Ba4LiCu2AgAs4 (Cm) by HSE -> average distance between Li and its 4 nearest neighbours 2.442 Å, average distance between Ag and its 4 nearest neighbours 2.525 Å